Computed values

formula	space group	system	method	remark	result
α-Y2TiO5	-	N substituting for O, 4c site (0.27, 0.25, 0.38), most favorable growth conditions for this defect	r2SCAN with HSE06 band edges	further charges may be stable	formation energy with Fermi level at valence band top (charge +3) -2.20 eV; formation energy with Fermi level at valence band top (charge +2) -1.13 eV; formation energy with Fermi level at valence band top (charge 0) 2.16 eV; formation energy with Fermi level at valence band top (charge -1) 4.26 eV
α-quartz silica	P3_221, #154	Na interstitial, in the growth limit that most favours this defect	r2SCAN with HSE06 band edges	further charges may be stable	formation energy with Fermi level at valence band top (charge +1) -4.01 eV; formation energy with Fermi level at valence band top (charge 0) 2.30 eV